Formula; Symmetry; Theory; Result
Hg₂Au₃Sc₃S₈; R3̄m; r2SCAN+rVV10; unit cell volume (hexagonal axes, Z = 3) 1121 Å³
V₇O₃; C2/m; r²SCAN; "cell volume V 220.8 Å³; number of formula units Z 2"
Li₃CuCl₄; R3m; vdW-DF2; "volume of the unit cell (hexagonal axes) 507.7 Å³; number of atoms in the cell 24"
Cs₂Rb₂BeAsP; R3m; r²SCAN; "volume of the conventional unit cell (hexagonal axes) 838.6 Å³; number of formula units Z 3; volume per atom 39.93 Å³"